Calculated properties

ScTeS [#63] | r2SCAN | energy below which phonons contribute half of the electrical resistivity at 77 K: 14 meV
BiSc₂TeO₈ [#65] | r2SCAN | K_0: 172 GPa